Calculated properties

compound, space group, theory, maximum ρλ over the transport axes [×10⁻¹⁶ Ω m²]
tetragonal TiPd₂Cu, "I4/mmm, No. 139", r2SCAN, 16.6